First-principles data

Calculations on InPS4 [P-1] with r2SCAN+rVV10 yield an electron band mass of 1.20 m₀. With r²SCAN, we obtain for Li6Zr2O7 [C2/c] an electron band mass of 1.00 m₀. Calculations on orthorhombic SrNdCuSe<sub>2</sub>S [Cmcm] with r²SCAN yield an electron band mass of 0.59 m₀. Calculations on triclinic C<sub>10</sub>H<sub>8</sub>Cl<sub>2</sub>Cu<sub>2</sub>N<sub>2</sub> [P-1] with r2SCAN+rVV10 yield an electron band mass of 9.90 m₀. With r²SCAN, we obtain for tetragonal Mg<sub>2</sub>Hg<sub>3</sub>Te<sub>5</sub> [I-4m2] (biaxially strained by +0.8% in the (001) plane) an electron band mass of 0.07 m₀. With r²SCAN, we obtain for tetragonal KTlMgF<sub>4</sub> [I4mm] an electron band mass of 0.61 m₀. With r²SCAN, we obtain for hexagonal Sc<sub>3</sub>C<sub>2</sub>Br [P6<sub>3</sub>/mmc] an electron band mass of 0.59 m₀. With PBEsol, we obtain for orthorhombic In<sub>2</sub>Al<sub>3</sub>Sb<sub>5</sub> [Imm2] an electron band mass of 0.05 m₀.